Computed values

monoclinic Ni1 O6 Sc1 Sr3 [#15] by r2SCAN+U => phonon contribution to the entropy (T = 50 K) 12 J/(mol K), phonon contribution to the entropy (T = 100 K) 55 J/(mol K), phonon contribution to the entropy (T = 200 K) 153 J/(mol K), phonon contribution to the entropy (T = 298 K) 235 J/(mol K), phonon contribution to the entropy (T = 600 K) 408 J/(mol K), phonon contribution to the entropy (T = 1000 K) 543 J/(mol K)
tetragonal Ag1 Ni2 S4 V1 [#111] by r2SCAN => phonon contribution to the entropy (T = 50 K) 37.6 J/(mol K), phonon contribution to the entropy (T = 100 K) 88.8 J/(mol K), phonon contribution to the entropy (T = 200 K) 179.2 J/(mol K), phonon contribution to the entropy (T = 298 K) 245.6 J/(mol K), phonon contribution to the entropy (T = 600 K) 376.8 J/(mol K), phonon contribution to the entropy (T = 1000 K) 476.8 J/(mol K)
cubic Ag3 Pt1 [#221] by r2SCAN => phonon contribution to the entropy (T = 50 K) 23.6 J/(mol K), phonon contribution to the entropy (T = 100 K) 68.0 J/(mol K), phonon contribution to the entropy (T = 200 K) 128.8 J/(mol K), phonon contribution to the entropy (T = 298 K) 166.8 J/(mol K), phonon contribution to the entropy (T = 600 K) 235.6 J/(mol K), phonon contribution to the entropy (T = 1000 K) 286.4 J/(mol K)
Mg3HgO4 [Pmn21] by r2SCAN => phonon contribution to the entropy (T = 50 K) 17.6 J/(mol K), phonon contribution to the entropy (T = 100 K) 45.6 J/(mol K), phonon contribution to the entropy (T = 200 K) 105.6 J/(mol K), phonon contribution to the entropy (T = 298 K) 160.0 J/(mol K), phonon contribution to the entropy (T = 600 K) 280.8 J/(mol K), phonon contribution to the entropy (T = 1000 K) 378.4 J/(mol K)
triclinic Ba1 Bi2 F12 [#2] by r2SCAN+rVV10 => phonon contribution to the entropy (T = 50 K) 54 J/(mol K), phonon contribution to the entropy (T = 100 K) 148 J/(mol K), phonon contribution to the entropy (T = 200 K) 308 J/(mol K), phonon contribution to the entropy (T = 298 K) 428 J/(mol K), phonon contribution to the entropy (T = 600 K) 666 J/(mol K), phonon contribution to the entropy (T = 1000 K) 850 J/(mol K)
MnPtPaO6 [C2/c] by r2SCAN => phonon contribution to the entropy (T = 50 K) 14.4 J/(mol K), phonon contribution to the entropy (T = 100 K) 45.9 J/(mol K), phonon contribution to the entropy (T = 200 K) 115.2 J/(mol K), phonon contribution to the entropy (T = 298 K) 177.3 J/(mol K), phonon contribution to the entropy (T = 600 K) 313.2 J/(mol K), phonon contribution to the entropy (T = 1000 K) 423.0 J/(mol K)
trigonal Hf1 La1 O6 Ta1 [#163] by r2SCAN => phonon contribution to the entropy (T = 50 K) 20.7 J/(mol K), phonon contribution to the entropy (T = 100 K) 59.4 J/(mol K), phonon contribution to the entropy (T = 200 K) 135.0 J/(mol K), phonon contribution to the entropy (T = 298 K) 198.0 J/(mol K), phonon contribution to the entropy (T = 600 K) 333.9 J/(mol K), phonon contribution to the entropy (T = 1000 K) 443.7 J/(mol K)
tetragonal Mn1 Pt4 [#87] by r2SCAN => phonon contribution to the entropy (T = 50 K) 25.5 J/(mol K), phonon contribution to the entropy (T = 100 K) 76.5 J/(mol K), phonon contribution to the entropy (T = 200 K) 150.5 J/(mol K), phonon contribution to the entropy (T = 298 K) 198.0 J/(mol K), phonon contribution to the entropy (T = 600 K) 283.5 J/(mol K), phonon contribution to the entropy (T = 1000 K) 347.0 J/(mol K)
I2O5 [P21/c] by r2SCAN+rVV10 => phonon contribution to the entropy (T = 50 K) 19.6 J/(mol K), phonon contribution to the entropy (T = 100 K) 53.9 J/(mol K), phonon contribution to the entropy (T = 200 K) 116.2 J/(mol K), phonon contribution to the entropy (T = 298 K) 165.9 J/(mol K), phonon contribution to the entropy (T = 600 K) 270.9 J/(mol K), phonon contribution to the entropy (T = 1000 K) 356.3 J/(mol K)
cubic H6 Os1 Sr2 [#225] by r2SCAN => phonon contribution to the entropy (T = 50 K) 15.3 J/(mol K), phonon contribution to the entropy (T = 100 K) 47.7 J/(mol K), phonon contribution to the entropy (T = 200 K) 97.2 J/(mol K), phonon contribution to the entropy (T = 298 K) 136.8 J/(mol K), phonon contribution to the entropy (T = 600 K) 233.1 J/(mol K), phonon contribution to the entropy (T = 1000 K) 325.8 J/(mol K)
LaCuMgSe3 [P21/m] by r2SCAN => phonon contribution to the entropy (T = 50 K) 27.0 J/(mol K), phonon contribution to the entropy (T = 100 K) 84.0 J/(mol K), phonon contribution to the entropy (T = 200 K) 170.4 J/(mol K), phonon contribution to the entropy (T = 298 K) 226.8 J/(mol K), phonon contribution to the entropy (T = 600 K) 328.8 J/(mol K), phonon contribution to the entropy (T = 1000 K) 405.0 J/(mol K)
trigonal O6 Ru2 Zn1 [#150] by r2SCAN => phonon contribution to the entropy (T = 50 K) 5.4 J/(mol K), phonon contribution to the entropy (T = 100 K) 27.0 J/(mol K), phonon contribution to the entropy (T = 200 K) 90.0 J/(mol K), phonon contribution to the entropy (T = 298 K) 149.4 J/(mol K), phonon contribution to the entropy (T = 600 K) 283.5 J/(mol K), phonon contribution to the entropy (T = 1000 K) 392.4 J/(mol K)
hexagonal Be1 La3 S7 Sc1 [#173] by r2SCAN => phonon contribution to the entropy (T = 50 K) 36 J/(mol K), phonon contribution to the entropy (T = 100 K) 113 J/(mol K), phonon contribution to the entropy (T = 200 K) 253 J/(mol K), phonon contribution to the entropy (T = 298 K) 355 J/(mol K), phonon contribution to the entropy (T = 600 K) 553 J/(mol K), phonon contribution to the entropy (T = 1000 K) 703 J/(mol K)
orthorhombic S3 Sc4 [#65] by r2SCAN => phonon contribution to the entropy (T = 50 K) 9.8 J/(mol K), phonon contribution to the entropy (T = 100 K) 44.8 J/(mol K), phonon contribution to the entropy (T = 200 K) 121.1 J/(mol K), phonon contribution to the entropy (T = 298 K) 179.2 J/(mol K), phonon contribution to the entropy (T = 600 K) 294.0 J/(mol K), phonon contribution to the entropy (T = 1000 K) 381.5 J/(mol K)
monoclinic Ge3 O8 Zn2 [#12] by r2SCAN => phonon contribution to the entropy (T = 50 K) 10 J/(mol K), phonon contribution to the entropy (T = 100 K) 44 J/(mol K), phonon contribution to the entropy (T = 200 K) 131 J/(mol K), phonon contribution to the entropy (T = 298 K) 213 J/(mol K), phonon contribution to the entropy (T = 600 K) 402 J/(mol K), phonon contribution to the entropy (T = 1000 K) 558 J/(mol K)
monoclinic F1 O3 Se1 Y1 [#14] by r2SCAN => phonon contribution to the entropy (T = 50 K) 9.0 J/(mol K), phonon contribution to the entropy (T = 100 K) 34.2 J/(mol K), phonon contribution to the entropy (T = 200 K) 87.0 J/(mol K), phonon contribution to the entropy (T = 298 K) 129.6 J/(mol K), phonon contribution to the entropy (T = 600 K) 220.8 J/(mol K), phonon contribution to the entropy (T = 1000 K) 294.0 J/(mol K)
monoclinic Be1 Cd1 Se2 [#8] by r2SCAN => phonon contribution to the entropy (T = 50 K) 18.8 J/(mol K), phonon contribution to the entropy (T = 100 K) 48.4 J/(mol K), phonon contribution to the entropy (T = 200 K) 96.0 J/(mol K), phonon contribution to the entropy (T = 298 K) 130.0 J/(mol K), phonon contribution to the entropy (T = 600 K) 195.6 J/(mol K), phonon contribution to the entropy (T = 1000 K) 245.6 J/(mol K)
yellow-phase CsSnI<sub>3</sub> [#62] by r2SCAN+rVV10 => phonon contribution to the entropy (T = 50 K) 80.0 J/(mol K), phonon contribution to the entropy (T = 100 K) 153.5 J/(mol K), phonon contribution to the entropy (T = 200 K) 236.5 J/(mol K), phonon contribution to the entropy (T = 298 K) 285.5 J/(mol K), phonon contribution to the entropy (T = 600 K) 372.5 J/(mol K), phonon contribution to the entropy (T = 1000 K) 436.0 J/(mol K)
6H-perovskite Ba<sub>3</sub>ZnSb<sub>2</sub>O<sub>9</sub> by r2SCAN => phonon contribution to the entropy (T = 50 K) 36 J/(mol K), phonon contribution to the entropy (T = 100 K) 118 J/(mol K), phonon contribution to the entropy (T = 200 K) 264 J/(mol K), phonon contribution to the entropy (T = 298 K) 376 J/(mol K), phonon contribution to the entropy (T = 600 K) 609 J/(mol K), phonon contribution to the entropy (T = 1000 K) 794 J/(mol K)
rhombohedral Cr3 Ga1 Se8 Ti1 [#160] by r2SCAN => phonon contribution to the entropy (T = 50 K) 38 J/(mol K), phonon contribution to the entropy (T = 100 K) 134 J/(mol K), phonon contribution to the entropy (T = 200 K) 302 J/(mol K), phonon contribution to the entropy (T = 298 K) 417 J/(mol K), phonon contribution to the entropy (T = 600 K) 636 J/(mol K), phonon contribution to the entropy (T = 1000 K) 800 J/(mol K)
orthorhombic Br4 Cd1 Tl2 [#55] by r2SCAN+rVV10 => phonon contribution to the entropy (T = 50 K) 98.7 J/(mol K), phonon contribution to the entropy (T = 100 K) 193.9 J/(mol K), phonon contribution to the entropy (T = 200 K) 307.3 J/(mol K), phonon contribution to the entropy (T = 298 K) 375.2 J/(mol K), phonon contribution to the entropy (T = 600 K) 496.3 J/(mol K), phonon contribution to the entropy (T = 1000 K) 585.9 J/(mol K)
rhombohedral Cd1 N3 O6 Tl1 [#146] by r2SCAN => phonon contribution to the entropy (T = 50 K) 53 J/(mol K), phonon contribution to the entropy (T = 100 K) 125 J/(mol K), phonon contribution to the entropy (T = 200 K) 234 J/(mol K), phonon contribution to the entropy (T = 298 K) 308 J/(mol K), phonon contribution to the entropy (T = 600 K) 460 J/(mol K), phonon contribution to the entropy (T = 1000 K) 586 J/(mol K)
TlSb3F18 [P-3] by r2SCAN+rVV10 => phonon contribution to the entropy (T = 50 K) 75 J/(mol K), phonon contribution to the entropy (T = 100 K) 194 J/(mol K), phonon contribution to the entropy (T = 200 K) 407 J/(mol K), phonon contribution to the entropy (T = 298 K) 570 J/(mol K), phonon contribution to the entropy (T = 600 K) 911 J/(mol K), phonon contribution to the entropy (T = 1000 K) 1179 J/(mol K)
EuFe4Sb12 [Im-3] by r2SCAN => phonon contribution to the entropy (T = 50 K) 75 J/(mol K), phonon contribution to the entropy (T = 100 K) 233 J/(mol K), phonon contribution to the entropy (T = 200 K) 473 J/(mol K), phonon contribution to the entropy (T = 298 K) 631 J/(mol K), phonon contribution to the entropy (T = 600 K) 920 J/(mol K), phonon contribution to the entropy (T = 1000 K) 1134 J/(mol K)